Computed values

When a Σ5(210) Fe boundary containing B and Y solutes is calculated with spin-polarised PBE, the specific grain-boundary energy is -2.46 J m⁻², the energy change on solute segregation is -2.31 eV per solute, the segregation energy of the least strongly bound solute atom is -1.89 eV and the excess free volume per unit boundary area is 1.42 Å.